DFT results

Crystal & Space group & System & Method & Remark & Result & experiment \\
\hline
LaFe2SiN & Cmcm, no. 63 & - & r2SCAN & - & mean atomic volume 14.9 Å³ per atom & - \\
Nb3Se3S & P63/m & - & r2SCAN & - & calculated band gap 0.00 eV & - \\
La2V5Sb3 & Cmcm, no. 63 & - & r²SCAN+rVV10 & - & mean atomic volume 22.1 Å³ per atom & - \\
Zr2NiP & Amm2 & - & r2SCAN & - & L* (CIELAB colour) 78; CIE 1976 a* coordinate -5; CIELAB b* 8; chroma in the CIE L*a*b* colour space 9 & - \\
PbHfO4 & Cmmm, no. 65 & - & r2SCAN & - & total magnetic moment per atom 0.00 μ_B/atom & - \\
Ti2Ta3 & C2/m, no. 12 & - & SevenNet-0 (machine-learned potential) & - & VRH shear modulus G 12.90 GPa; VRH Young's modulus 37.64 GPa; Hill-averaged Poisson ratio 0.459; longitudinal wave speed cL in a polycrystal 3.793 km s⁻¹; speed of sound (shear waves, polycrystal) 1.042 km s⁻¹; θD^el 135.4 K & - \\
BaInIrO6 & P312, no. 149 & - & r2SCAN & - & magnitude of the In quadrupole coupling constant 104 MHz; position of the highest-frequency peak in the indium NQR spectrum 17.3 MHz; electric field gradient Vzz at O 6.75 ×10²¹ V/m²; η of the EFG at O 0.16; magnitude of the O quadrupole coupling constant 4.18 MHz; position of the highest-frequency peak in the oxygen NQR spectrum 1.25 MHz & - \\
NaPu2F8 & P-1 & - & r2SCAN & - & dNN(Pu–F) 2.27 Å; dNN(Na–F) 2.30 Å & - \\
NaCaLuH6 & P-6, no. 174 & (11-20)-plane biaxial strain: +1.6%, cell clamped out of plane & MN15 & - & calculated lowest direct bandgap 6.510 eV & - \\
orthorhombic antimony sulfide & - & electrons & HSE06 + spin-orbit coupling & - & thermoelectric power (TEP) at 600 K with doping of 1e+18 per cubic centimetre -601 μV K⁻¹; thermoelectric power (TEP) at 600 K with doping of 1e+19 per cubic centimetre -403 μV K⁻¹; thermoelectric power (TEP) at 600 K with doping of 1e+20 per cubic centimetre -208 μV K⁻¹; thermoelectric power (TEP) at 600 K with doping of 1e+21 per cubic centimetre -44 μV K⁻¹ & - \\
MgMnAl & Pmmm & - & optB86b-vdW & - & DOS within ~0.4 eV of EF 0.810 states/eV per atom; near-EF spin polarization -51.74 %; largest single-site spin moment (m_max) 2.399 μ_B & - \\
YAlSn2 & P4/mmm & - & r2SCAN & - & Y-4d N(EF) per eV per Y atom 0.44; Al-3p N(EF) per eV per Al atom 0.24; Sn-5s N(EF) per eV per Sn atom 0.055; Sn-5p N(EF) per eV per Sn atom 0.29 & - \\
CaZrTiIr2 & I-4m2, no. 119 & - & r2SCAN & - & density of states at the Fermi level 0.76 per eV per atom & - \\
SrCa5S6 & C2/m, no. 12 & La(Sr) center & r²SCAN with HSE06 band edges & further charges may be stable & charge-state transition level (1+/0) referenced to the VBM 3.38 eV; charge-state transition level (1+/0) under the CBM 0.05 eV & - \\
aluminum arsenide & Pbam, no. 55 & - & r²SCAN+rVV10 & - & heat of formation -0.56 eV per atom & AlAs (cubic, F-43m): formation enthalpy -116.3 kJ/mol (298 K) \\
amorphous SiAlCaON (25 at.% Si, 10.9 at.% Al, 4.4 at.% Ca, 37.6 at.% O and 22.1 at.% N) & - & - & r²SCAN+rVV10 & a learned potential made the glass & Cahill–Pohl κ_min at room temperature 1.4 W/m-K; Cahill minimum lattice thermal conductivity κ_min at high temperature 1.8 W/m-K; P-wave velocity VP 7.81 km s⁻¹; shear wave velocity 4.42 km s⁻¹ & - \\